Calculated properties

PBE gives Sn2ZrTiO6 (Fm-3m, no. 225) a conventional cell volume of 533.5 Å³ and a number of formula units Z of 4. r²SCAN+D4 predicts that CdCl2 (R-3m, no. 166) has a unit cell volume (hexagonal axes, Z = 6) of 451.5 Å³. PBE predicts that Cd3SeTe2 (Imm2, no. 44) has a unit-cell volume of 410.4 Å³, a number of formula units Z of 2 and a volume per atom of 34.20 Å³. PET-OMat-S (machine-learned potential) predicts that CrNiPt2Cd2 (R3m, no. 160) (remark: not the ground state) has a cell volume (hexagonal axes) of 358.7 Å³ and a number of atoms in the cell of 18. r2SCAN predicts that CrNiSi2 (R3, no. 146) has a conventional cell volume (hexagonal axes) of 1116 Å³, a number of formula units Z of 24 and a volume per atom of 11.63 Å³. r2SCAN predicts that ψ-Au3In2 has a unit cell volume (Z = 1) of 106.1 Å³. PET-OMat-S (machine-learned potential) gives ZrNiSi2 (Pmm2, no. 25) a conventional cell volume (Z = 4) of 243.8 Å³. r²SCAN+rVV10 predicts that La2TaN3O (Immm, no. 71) has a volume of the conventional unit cell (14 atoms) of 206.4 Å³ and a volume per atom of 14.74 Å³. r2SCAN gives Li2Mn4GaGe (P4/mmm, no. 123) a conventional cell volume (Z = 1) of 113.8 Å³ and a volume per atom of 14.23 Å³. r2SCAN predicts that Tl5Te3 (I4/mcm, no. 140) has a cell volume V (Z = 4) of 1052 Å³ and a volume per atom of 32.88 Å³. LDA predicts that cubic SrTiO3 (Pm-3m) has a cell volume V of 57.37 Å³, a number of atoms in the cell of 5 and a volume per atom of 11.47 Å³. r2SCAN predicts that YNi2In (Pmma, no. 51) has a volume of the conventional unit cell (Z = 2) of 141.0 Å³. SevenNet-l3i5+D3(BJ) (machine-learned potential) predicts that SnPtS4 (P2/m, no. 10) has a volume of the conventional unit cell of 119.8 Å³ and a number of atoms in the cell of 6. PET-MAD-S 1.6 (machine-learned potential) gives HfN (Immm, no. 71) a cell volume (4 atoms) of 46.48 Å³. HSE03 gives Ca2NiAuIn4 (Amm2) a volume of the unit cell of 365.6 Å³ and a number of atoms in the cell of 16. PBEsol predicts that SnSi5C6 (P31m, no. 157) has a unit cell volume (Z = 1) of 133.5 Å³. r2SCAN gives Pb6Cd2S3Se5 (Pm, no. 6) a volume of the unit cell of 427.3 Å³, a number of formula units Z of 1 and a volume per atom of 26.71 Å³. r²SCAN+U predicts that Sr2YFe3O8 (P4/mmm, no. 123) has a unit-cell volume of 174.9 Å³, a number of formula units Z of 1 and a volume per atom of 12.49 Å³. EAM (force field) predicts that Cu (Im-3m) has a unit cell volume of 23.64 Å³ and a number of atoms in the cell of 2. GFN1-xTB (tight binding) predicts that W2S3Se (P3m1, no. 156) (remark: doubtful: it relaxed to a cell whose proportions differ from the given one's by over 8%) has a conventional cell volume of 104.6 Å³ and a number of formula units Z of 1. PBEsol gives MoP (P63/mmc) a cell volume V (Z = 2) of 56.45 Å³. PET-OMat-S (machine-learned potential) gives MgNi2Ga (Fm-3m, no. 225) a conventional cell volume of 206.5 Å³ and a number of formula units Z of 4. r2SCAN predicts that TiNiPtIn (F-43m) has a conventional cell volume (Z = 4) of 246.7 Å³. r²SCAN+SOC gives TaNb2 (Cmcm, no. 63) a unit cell volume (12 atoms) of 216.3 Å³.